{"formula": "BaMg2Se3", "sg": "#71", "xc": "r²SCAN+rVV10", "C11 [GPa]": 77.3, "C12 [GPa]": 25.7, "C13 [GPa]": 33.3, "C22 [GPa]": 95.0, "C23 [GPa]": 35.8, "C33 [GPa]": 100}
{"formula": "Si", "case": "In–Cu defect pair (In_Si–Cu_i)", "xc": "HSE06", "remark": "shallow levels aren't counted", "only stable charge state [e]": 0}
{"formula": "Cl6CsLiNp", "sg": "#163", "xc": "r²SCAN+rVV10", "Np spin moment magnitude (with SOC) [μB]": 2.72, "net spin magnetic moment including spin–orbit interaction [μB per formula unit]": 2.87}
{"formula": "BaF4Zn", "sg": "#36", "case": "Zn vacancy defect, in the growth limit that most favours this defect", "xc": "r²SCAN with HSE06 band edges", "remark": "further charges may be stable", "defect formation energy of the -1 charge state for EF at the valence band edge [eV]": 3.02, "defect formation energy of the -2 charge state for EF at the valence band edge [eV]": 5.31}